First-principles data

crystal	space group	system	functional	remark	result
CoP2	P21/c	-	r²SCAN	-	mean atomic volume 12.9 Å³ per atom
Sc5Co4Ni	P4/mmm, no. 123	+1.6% uniaxial strain parallel to [100]	SevenNet-l3i5 (machine-learned potential)	-	frequency of the lowest Γ-point optical mode (negative values denote imaginary frequencies) 45.50 cm^-1
Ta3Sb(PO4)6	R3	holes	HSE06+SOC	The holes are so heavy that they may hop rather than move in bands, which the calculation assumes	S (300 K, doping 1e+18 cm⁻³) 721 μV/K; S (300 K, doping 1e+19 cm⁻³) 522 μV/K; S (300 K, doping 1e+20 cm⁻³) 323 μV/K; S (300 K, doping 1e+21 cm⁻³) 107 μV/K
CaV2O6	C2/m, no. 12	nitrogen incorporated on the oxygen sublattice, Wyckoff 4i, x = 0.25, y = 0, z = 0.4, growth conditions giving the defect its lowest formation energy	r2SCAN with HSE06 band edges	further charges may be stable	ΔHf (EF = E_VBM + Eg/2) 4.03 eV
ScSe2	C2/m	-	r2SCAN+SOC	The undoped crystal's own electrons and holes change the coefficient by 10 μV/K or more up to 10¹⁹ per cm³ at 600 K and up to 10¹⁹ at 900 K, and the second set's often at heavier doping and lower temperature too. Those values hang on the gap, and on giving electrons and holes the same relaxation time. r2SCAN usually makes a gap too narrow. HSE06 gives these bands a gap of 0.87 eV	Seebeck coefficient α at 300 K without doping 50 μV/K; Seebeck coefficient α at 600 K without doping 20 μV/K; Seebeck coefficient α at 900 K without doping -2 μV/K
Cs3Bi2Br9 perovskite	-	bromine-site vacancy, Wyckoff 6i, x = 0.16, y = 0.84, z = 0.66, growth conditions giving the defect its lowest formation energy	r2SCAN+rVV10 with HSE06 band edges	-	ΔHf (EF = E_VBM + Eg/2) 0.76 eV
(100) Sc3RhC4 surface	Immm, no. 71	outermost layer Sc3RhC4, subsurface Sc3RhC4	r²SCAN	-	outward relaxation of surface Sc atoms relative to the slab center -0.07 angstrom; outward relaxation of surface Rh atoms relative to the slab center -0.10 angstrom; outward relaxation of surface C atoms relative to the slab center -0.14 angstrom
TaIr	P2_1/m, no. 11	-	r²SCAN	-	mean atoms-in-molecules (AIM) basin volume for Ta 12.8 Å³; mean atoms-in-molecules (AIM) basin volume for Ir 19.3 Å³
Sc4P3Te	P6_3/mmc, no. 194	-	r²SCAN	-	σ_abs/V for a small spherical nanoparticle in water at λ = 400–700 nm 12 μm²/μm³; σ_abs/V for a small spherical nanoparticle in water at λ = 700–1350 nm 7.7 μm²/μm³
Hf2BSe	R-3m, no. 166	-	r²SCAN	-	average net Bader charge per Hf atom 1.76 e; average net Bader charge per B atom -2.21 e; average net Bader charge per Se atom -1.31 e
Fe2SnSb2	C2/c, no. 15	-	r²SCAN	-	Sb 5s orbital occupancy per atom 1.7; occupied Sb 5s band centre relative to EF -9.40 eV; Sb 5p orbital occupancy per atom 3.5; occupied Sb 5p band centre relative to EF -3.09 eV
NaV4O8	Cm	-	r2SCAN+U	-	E_form -2.44 eV per atom
MgPb3Se2Te2	R3m	neutral Pb-on-Te antisite (next to 6 Pb), 32-atom cell	LDA	doubtful: the moment doesn't fit the electron count, so bands are partly filled on this k-mesh	total spin moment per cell 1.205 Bohr magnetons; maximum local spin moment 0.421 Bohr magnetons
(103) YFe2Ge2 surface	I4/mmm, no. 139	outermost layer Fe, subsurface Ge	r²SCAN	-	outward relaxation of surface Fe atoms relative to the slab center -0.46 angstrom
P4/mmm BaNb4O6(001) on Fm-3m PbSe(100)	-	-	r2SCAN+rVV10	-	shortest interatomic distance across the interface 2.72 angstrom
orthorhombic Sc2W3O12	-	oxygen-site vacancy, Wyckoff position 8d at (0.24, 0.32, 0.49)	r2SCAN with HSE06 band edges	-	ZPL (h⁺ capture at q = +1) 3.56 eV; Franck-Condon shift dFC for capture of a hole by a center of charge +1 1.58 eV; avg. phonon energy (h⁺ capture at q = +1) 71 meV; classical barrier ΔEb for non-radiative hole capture in the +1 charge state 0.61 eV; emission peak energy for radiative hole capture in charge state +1 1.97 eV; luminescence band width at 300 K for capture of a hole by the defect with charge +1 0.84 eV
La4O3	I4/mmm, no. 139	-	optB88-vdW	-	density of states within about 0.2 eV of the Fermi energy 0.712 states/eV per atom
CuIrF6	C2/c, no. 15	-	r²SCAN	-	nearest-neighbour bond length d(Cu–F) 1.90 angstrom; nearest-neighbour bond length d(Ir–F) 1.92 angstrom
YBiS3	P2_1/m, no. 11	electron carriers	HSE06+SOC	-	maximum power factor per unit relaxation time (PF/τ) at 300 K 9.8 ×10¹⁰ W/(m K² s); maximum power factor per unit relaxation time (PF/τ) at 600 K 22 ×10¹⁰ W/(m K² s); maximum power factor per unit relaxation time (PF/τ) at 900 K 32 ×10¹⁰ W/(m K² s)
Cu3InGa2Te6	Cm, no. 8	-	LDA	-	density of states within about 0.4 eV of the Fermi energy 0.186 states/eV per atom
MgRuGe2	Cmcm, no. 63	-	r²SCAN	-	bare plasma frequency ωpl 2.64 eV; root-mean-square Fermi velocity 4.29 ×10⁵ m/s; λ × ρ0 36.2 ×10⁻¹⁶ Ω m²; minimum plasma frequency 2.40 eV; largest principal plasma frequency 2.77 eV; ρλ along the most favorable axis 34.4 ×10⁻¹⁶ Ω m²
Y2Ag2Te3Se	Cm	-	r2SCAN+rVV10 and r2SCAN	-	wavenumber of the most intense Raman band 150 cm^-1; percent of the area under the Raman spectrum due to the strongest band 34; Raman efficiency dS/dΩ of the most intense line 1800 ×10⁻⁹ per cm per sr; total Raman scattering efficiency S 5200 ×10⁻⁹ per cm per sr; average electronic permittivity εel 9.41
Cu3BeO4	P4_2/mmc, no. 131	-	r2SCANh	-	computed band gap 1.71 eV
(100) CsRbLiGaAs2 surface	Pbcm, no. 57	-	HSE06, as a correction to r2SCAN+rVV10	about 0.4 eV more on a face of like energy	surface HSE06 ionisation potential (IP) 1.30 eV; depth of the HSE06 conduction band edge below the vacuum level at the most stable surface -0.18 eV
AgCuSn2S4	Fmm2, no. 42	-	r²SCAN	-	electronic density of states N(EF) with SO coupling 0.13 per eV per atom
Hf6PtAl2	P-62m, no. 189	-	HSE06	-	density of states within about 0.4 eV of the Fermi energy 0.593 states/eV per atom
Ba2AsTe5	Cm	-	r2SCAN+rVV10	-	principal EFG component Vzz at the Ba site 1.93 ×10²¹ V/m²; electric field gradient asymmetry η at the barium nucleus 0.42; abs(CQ) for Ba 11.0 MHz; highest Ba NQR frequency 5.67 MHz; principal EFG component Vzz at the As site 9.07 ×10²¹ V/m²; electric field gradient asymmetry η at the arsenic nucleus 0.05
Zr3VF15	R-3c, no. 167	-	r2SCAN+U	-	magnetization M 0.11 μ_B/atom
MnPd6Au2	P-1, no. 2	-	r²SCAN	-	principal EFG component Vzz at the Mn site 0.41 ×10²¹ V/m²; electric field gradient asymmetry η at the manganese nucleus 0.68; abs(CQ) for Mn 3.27 MHz; highest Mn NQR frequency 0.912 MHz
ZnAlSbTe	Pmn2_1, no. 31	-	r2SCAN+rVV10	-	theoretical density 4.95 g/cm3; ΔE vs. competing phases 9 meV/atom; cohesive energy (E_coh) 3.06 eV per atom
Ca2NiC4	Ibam, no. 72	-	r²SCAN	-	hole eff. mass (c direction) 0.28 m_0; mh* (∥ b) 7.6 m_0; mh* along a 11 m_0
EuMgAl3	I-4m2, no. 119	-	GGA-PBEsol	-	frequency of the lowest Γ-point optical mode (negative values denote imaginary frequencies) 99.57 cm^-1